Crystal	Space group	Theory	Computed E_gap [eV]
Sr3Ta6Si4O26	P-62m	DFT-HSE06	4.70